First-principles data

PET-MAD, on structures that it relaxed and DFT didn't run on Ba2SnTe3 (C2/c), (20-1) surface (remark: on (20−1), O next to Ba, H to Te) finished: barrier to splitting gaseous H2O by a learned potential, which relaxed the structures = 0.35 eV, barrier to splitting adsorbed H2O by a learned potential, which relaxed the structures = 0.99 eV, transition-state energy for splitting H2O by a learned potential, which relaxed the structures = 0.35 eV, energy of H2O's fragments side by side by a learned potential, which relaxed the structures = 0.35 eV